DFT results

r2SCAN meta-GGA predicts that CaMgPt<sub>2</sub>P<sub>2</sub> (space group Pmc2<sub>1</sub>, No. 26) has a C44 of 90.1 GPa, a C55 of 29.0 GPa and a C66 of 7.3 GPa. r2SCAN meta-GGA predicts that MoNiRh2 (space group Pmmn) has a C44 of 96.3 GPa, a C55 of 96.2 GPa and a C66 of 91.6 GPa. r2SCAN meta-GGA gives Y<sub>2</sub>MgS<sub>4</sub> (space group Cmc2<sub>1</sub>, No. 36) a C11 of 162 GPa, a C12 of 40.8 GPa, a C13 of 40.8 GPa, a C22 of 117 GPa, a C23 of 55.8 GPa and a C33 of 127 GPa. r2SCAN meta-GGA gives Ta<sub>4</sub>CSe<sub>5</sub> (space group C2/m, No. 12) a C11 of 96.7 GPa, a C12 of 18.6 GPa, a C13 of 23.0 GPa, a C22 of 213 GPa, a C23 of 55.8 GPa and a C33 of 170 GPa. r2SCAN meta-GGA predicts that LiNb<sub>2</sub>O<sub>5</sub> (space group Cmcm, No. 63) has a C44 of 41.5 GPa, a C55 of 43.6 GPa and a C66 of 39.1 GPa. r2SCAN meta-GGA predicts that Sc<sub>2</sub>RhGa<sub>2</sub> (space group C2/m, No. 12) has a C44 of 64.8 GPa, a C55 of 61.6 GPa, a C66 of 48.4 GPa, a C15 of 0.2 GPa, a C25 of 12.1 GPa and a C35 of -0.4 GPa. r2SCAN+U predicts that Zn2VO(PO4)2 (space group I4cm) has a C11 of 140 GPa, a C12 of 76.6 GPa, a C13 of 46.2 GPa, a C33 of 111 GPa, a C44 of 12.1 GPa and a C66 of 68.3 GPa. r2SCAN+rVV10 gives Sr<sub>3</sub>Al<sub>2</sub>As<sub>4</sub> (space group C2/c, No. 15) a C11 of 98.7 GPa, a C12 of 23.9 GPa, a C13 of 33.4 GPa, a C22 of 120 GPa, a C23 of 25.7 GPa and a C33 of 81.0 GPa. r2SCAN meta-GGA gives AlOF (aluminium oxyfluoride) (space group Pnma, No. 62) a C11 of 240 GPa, a C12 of 43.8 GPa, a C13 of 77.9 GPa, a C22 of 208 GPa, a C23 of 45.4 GPa and a C33 of 166 GPa. r2SCAN meta-GGA predicts that La<sub>3</sub>CS<sub>2</sub> (space group Fddd, No. 70) has a C44 of 37.1 GPa, a C55 of 74.2 GPa and a C66 of 37.7 GPa. r2SCAN meta-GGA gives Co2Si3 (space group P-3m1) a C11 of 335 GPa, a C12 of 146 GPa, a C13 of 129 GPa, a C33 of 417 GPa, a C44 of 108 GPa and a C14 of -4.5 GPa. r2SCAN meta-GGA gives Sr2Ti6O11N2 (space group Cm) a C11 of 173 GPa, a C12 of 114 GPa, a C13 of 80.5 GPa, a C22 of 322 GPa, a C23 of 94.3 GPa and a C33 of 267 GPa. r2SCAN meta-GGA gives KNdP<sub>4</sub>O<sub>12</sub> (potassium neodymium tetraphosphate) (space group C2/c, No. 15) a C46 of 7.9 GPa. r2SCAN+rVV10 gives C7H5LaO7S (space group P-1) a C11 of 50.2 GPa, a C12 of 28.0 GPa, a C13 of 48.6 GPa, a C22 of 42.7 GPa, a C23 of 30.3 GPa and a C33 of 154 GPa. r2SCAN+rVV10 predicts that C<sub>12</sub>H<sub>4</sub>N<sub>2</sub>S<sub>2</sub> (space group P-1, No. 2) has a C11 of 19.1 GPa, a C12 of 9.3 GPa, a C13 of 4.4 GPa, a C22 of 23.5 GPa, a C23 of 4.6 GPa and a C33 of 41.6 GPa. r2SCAN+rVV10 gives Ba3Pt2As4 (space group C2/m) a C11 of 99.6 GPa, a C12 of 52.5 GPa, a C13 of 36.4 GPa, a C22 of 125 GPa, a C23 of 46.5 GPa and a C33 of 118 GPa.